DFT results

Within r²SCAN, crystalline NiPt on amorphous HfO2 with 4.5 O/nm² between them (remark: a learned potential made the glass) is found to have a Φ_m,vac (separated metal slab) of 6.149 eV and an unrelaxed work of separation of 1.764 J m⁻².

Within r²SCAN, Lu2S3 (space group R-3c) is found to have a Pugh's ratio B/G of 2.36, a longitudinal acoustic velocity of 4.52 km s⁻¹, a speed of sound (transverse waves) of 2.35 km s⁻¹, an average acoustic velocity of 2.63 km s⁻¹, a Θ_D of 273 K and a minimum lattice thermal conductivity κ_min of 0.62 W m⁻¹ K⁻¹. When Lu2S3 (R-3c) is measured, the Debye temperature is 266 K (ε, Al2O3 structure).

Within r²SCAN with HSE06 band edges, CoAl/Si(001) (remark: this method failed a lab check: a barrier's change between two nitrides or other such compounds on Si or Ge) is found to have an n-type barrier height of 0.595 eV and a p-type barrier height of 0.524 eV.

Within r²SCAN+rVV10, K2PuSmTe4 (space group P2/m) is found to have a Pu-site m_spin magnitude (incl. SOC, excl. 4f moments) of 4.80 μ_B.

A complex of substitutional Zr on the Al site and substitutional La on the Al site in α-Al2O3 (space group R-3c) was studied in HSE, where its charge-state transition level (2+/3+) referenced to the VBM equals 0.07 eV, its charge-state transition level (2+/3+) under the CBM equals 8.03 eV, its charge-state transition level (+/2+) referenced to the VBM equals 0.47 eV, its charge-state transition level (+/2+) under the CBM equals 7.64 eV, its charge-state transition level (0/+) referenced to the VBM equals 6.12 eV and its charge-state transition level (0/+) under the CBM equals 1.99 eV.

Within r²SCAN, C2RuTa4 (space group Cmcm) is found to have a formation energy from the elements of -0.57 eV atom⁻¹.

C4H10SeSn (space group P2_1/c) was studied in r²SCAN+rVV10, where its c-axis hole mass m_h,c equals 0.96 m_0, its hole effective mass along [010] equals 4.5 m_0 and its effective hole mass m_h along the reciprocal axis a* equals 43 m_0.

Within PET-OMAD-S (machine-learned potential), Mg2ScPd2 (space group C2/m) is found to have a formation energy from the elements of -0.61 eV atom⁻¹.